First-principles data

| Formula | Functional | Remark | Electronic dielectric constant | Zero-frequency dielectric constant |
|---|---|---|---|---|
| amorphous Zr60Bi40 oxide | r2SCAN+rVV10 | a learned potential made the glass | 5.01 | 27.2 |
| amorphous O-Al-Si (25 at.% Al and 12.5 at.% Si, balance O) | r2SCAN+rVV10 | a learned potential made the glass | 2.66 | 7.54 |
| amorphous Ge0.09As0.05Sb0.05Se0.81 | r2SCAN+rVV10 | a learned potential made the glass | 7.61 | 10.8 |
| amorphous Al0.54Y0.32Sr0.14O1.43 | r2SCAN+rVV10 | a learned potential made the glass | 3.14 | 11.6 |
| amorphous Si0.71Na0.19Al0.1O1.67 | r2SCAN+rVV10 | a learned potential made the glass; the cells have voids | 2.18 | 4.97 |
| amorphous Sn0.65In0.35Ox | r2SCAN+rVV10 | a learned potential made the glass | 4.37 | 16.3 |
| amorphous Si0.55Mg0.45O1.55 | r2SCAN+rVV10 | a learned potential made the glass | 2.47 | 6.40 |
| amorphous Al70Mg24Hf6 oxide | r2SCAN+rVV10 | a learned potential made the glass | 2.88 | 9.27 |
| amorphous Ge0.27Si0.24Te0.23Se0.26 | r2SCAN+rVV10 | a learned potential made the glass | 10.5 | 14.2 |
| amorphous Ga30Ge30W20Zn20 oxide | r2SCAN+rVV10 | a learned potential made the glass | 3.34 | 8.95 |
| amorphous As-S (50 at.% S, balance As) | r2SCAN+rVV10 | a learned potential made the glass | 7.00 | 9.39 |
| amorphous Si0.45As0.06Se0.49 | r2SCAN+rVV10 | a learned potential made the glass | 6.47 | 8.28 |
| amorphous Sn0.63Ga0.27Zn0.1O1.77 | r2SCAN+rVV10 | a learned potential made the glass | 4.13 | 14.8 |
| amorphous Hf77Al15Zr8 oxide | r2SCAN+rVV10 | a learned potential made the glass | 4.25 | 20.3 |
| amorphous Zn42Sn37In21 oxide | r2SCAN+rVV10 | a learned potential made the glass | 4.35 | 15.3 |
| amorphous hafnium strontium oxynitride (Sr/(Hf+Sr) = 0.28, N/(N+O) = 0.18) | r2SCAN+rVV10 | a learned potential made the glass | 4.33 | 18.7 |